Compound, Space group, Case, Theory, Cleavage energy E_cl [J m⁻²]
Pt3NiO8, R-3m, "2D sheet, 1 layer", rVV10, 0.46
ordered MoS1.5Se0.5, Pmc21, "2D sheet, 3 layers", rVV10, 0.50
TaPt2S3Se3, Cm, "2D sheet, 2 layers", rVV10, 0.50
In3Ga3S2Te4, Cm, "sheet, 1 layer", HSE06+D3, 0.17
cadmium iodide, P-3m1, "2D sheet, 3 layers", rVV10, 0.29
CdI2-type silicon disulfide, -, "2D sheet, 2 layers", r²SCAN+rVV10, 0.30
In2SiS3, P-1, "2D sheet, 3 layers", rVV10, 0.46
alpha-ZrNCl, Pmmn, "sheet, 1 layer", r²SCAN+D3(BJ), 0.24
NbSe2Br2, C2/m, "2D sheet, 1 layer", HSE06+D3, 0.19
PdNb2S4Se2, C2/m, "sheet, 1 layer", r²SCAN+D3(BJ)-ATM, 0.33
AlPSiS, P3m1, "2D sheet, 1 layer", rVV10, 0.32
BaRh2F12, P-1, "2D sheet, 2 layers", PET-OMat-S+D3(BJ) (machine-learned potential), 0.20
CrGe2F6, P-1, "2D sheet, 1 layer", r²SCAN+rVV10, 0.21
AuAsTe, Pca21, "2D sheet, 1 layer", rVV10, 0.49
ordered GaTe0.5S0.5, C2/m, "2D sheet, 2 layers", HSE06+D3, 0.18
SnSi4C3Ge2, Imm2, "2D sheet, 1 layer", r²SCAN+rVV10, 0.35